Simulation summary

CaCu2Zn9 (P6/mmm), In substituting for Zn (8-fold site), 1 in 27 by DFT (PBEsol) → substitutional energy -0.1 eV
MoNi5 (F-43m, No. 216), substitutional Re on the Mo site, 1 out of 4 by optB88-vdW (remark: doubtful: it includes the strain energy of another functional's geometry) → substitutional energy 0.8 eV
Sc2RuPd (P4/mmm, No. 123), substitutional Nb on the Sc site, 1 out of 16 by HSE06 hybrid DFT → substitutional energy 1.2 eV
ordered Cd0.5Hg0.5S0.25Se0.75 (R3m, No. 160), substitutional Te on the Se site (next to 3 Cd and 1 Hg), 1 out of 12 by PBEsol+D3(BJ) (remark: doubtful: it includes the strain energy of another functional's geometry) → substitutional energy 0.5 eV
tetragonal lead(II) titanate, substitutional As on the Ti site, 1 out of 8 by DFT (PBEsol) → substitutional energy 6.8 eV
Nb2V3Fe (R-3m, No. 166), substitutional Mo on the Fe site, 1 out of 4 by DFT (PBEsol) → substitutional energy 0.3 eV
ordered Si0.5Ge0.5 (Cmc21, No. 36), substitutional Bi on the Ge site (next to 3 Ge and 1 Si), 1 out of 18 by HSE06 hybrid DFT (remark: doubtful: it includes the strain energy of another functional's geometry) → substitutional energy 1.4 eV
L12-ordered Au3Cu, substitutional Pt on the Au site, 1 out of 24 by HSE06 hybrid DFT (remark: doubtful: it includes the strain energy of another functional's geometry) → substitutional energy -0.3 eV
MoPAs (C2/m, No. 12), substitutional Se on the P site, 1 out of 12 by HSE06 hybrid DFT (remark: doubtful: it includes the strain energy of another functional's geometry) → substitutional energy 1.0 eV
MnFe2Pt2Ni (P2/m, No. 10), substitutional Ag on the Pt site, 1 out of 16 by SOGGA11 (remark: doubtful: it includes the strain energy of another functional's geometry) → substitutional energy 1.5 eV